According to r2SCAN, In2PN (Pmc21) has a unit cell volume of 161.4 Å³ and a number of atoms in the cell of 8.
According to r2SCAN, orthorhombic scandium niobate (ScNbO₄) (Cmmm) has a unit-cell volume (Z = 2) of 142.4 Å³ and a volume per atom of 11.87 Å³.
According to r2SCAN, hexagonal YKS₂ (P6₃/mmc) has a unit cell volume (8 atoms) of 207.2 Å³.
At the PET-OMat-S (machine-learned potential) level, tetragonal Ni₈IrCoNb₂ (P4̄m2) shows a unit cell volume (Z = 1) of 146.0 Å³.
According to r2SCAN, tetragonal In₄GeO₄ (I4̄) has a cell volume (18 atoms) of 352.6 Å³.
According to mBEEF, hexagonal AuHf₄SiC₂ (P6̄m2) has a volume of the conventional unit cell (8 atoms) of 124.2 Å³.
According to PBE, WC-type molybdenum monocarbide has a cell volume V of 20.74 Å³ and a number of atoms in the cell of 2.
According to SevenNet-0 (machine-learned potential), orthorhombic PdPtCo₂ (Pmmm) has a cell volume V of 53.91 Å³ and a number of atoms in the cell of 4.
According to PBEsol, monoclinic GaLa₄Sb (C2/c) has a volume of the unit cell (Z = 4) of 712.4 Å³.
According to PBE, rhombohedral SnGeTe₂ (R3̄m) has a unit cell volume (hexagonal axes) of 357.4 Å³ and a number of formula units Z of 3.
At the HSE06 level, monoclinic In₂Mg₄AsPN₈ (Pm) shows a volume of the unit cell of 196.1 Å³ and a number of atoms in the cell of 16.
According to r2SCAN, AlB2 (Immm) has a volume of the unit cell of 329.8 Å³ and a number of atoms in the cell of 36.
At the MACE-MPA-0 (machine-learned potential) level, rhombohedral Ga₄InN₄Sb (R3m) shows a unit cell volume (hexagonal axes) of 482.3 Å³ and a number of formula units Z of 3.
According to r2SCAN, monoclinic Cu₁₀RhPt (C2/m) has a unit cell volume (Z = 2) of 288.7 Å³.
At the r2SCAN+rVV10 level, monoclinic Sn₃VS₃Se₅ (Pm) shows a unit cell volume of 290.9 Å³ and a number of atoms in the cell of 12.
At the r2SCAN+U level, CuSiO₃·H₂O dioptase shows a volume of the unit cell (hexagonal axes) of 1428 Å³, a number of atoms in the cell of 144 and a volume per atom of 9.920 Å³.
At the EAM (force field) level, rhombohedral AuPt (R3̄m) shows a unit cell volume (hexagonal axes, 6 atoms) of 102.6 Å³.
At the r2SCAN+rVV10 level, tetragonal UCs₂I₄Br₂ (I4/mmm) shows a cell volume (18 atoms) of 775.3 Å³.
According to r2SCAN, B2 CdAg has a volume of the unit cell of 37.38 Å³ and a number of formula units Z of 1.
At the r2SCAN level, hexagonal beryllium sulfide (BeS) (P6₃/mmc) shows a cell volume V of 49.52 Å³, a number of formula units Z of 2 and a volume per atom of 12.38 Å³.
At the PBEsol level, body-centered cubic tantalum shows a unit cell volume of 35.36 Å³ and a number of atoms in the cell of 2.
At the r2SCAN+U level, Zn4FeScO7 (P3m1) shows a unit-cell volume of 151.2 Å³, a number of atoms in the cell of 13 and a volume per atom of 11.63 Å³.
At the PET-MAD-S 1.6 (machine-learned potential) level, trigonal Zn₈S₅Se₃ (P3m1) shows a unit-cell volume of 332.0 Å³, a number of formula units Z of 1 and a volume per atom of 20.75 Å³.
At the optB88-vdW level, orthorhombic W₅Ta₃ (Pmmm) shows a conventional cell volume of 134.5 Å³, a number of formula units Z of 1 and a volume per atom of 16.81 Å³.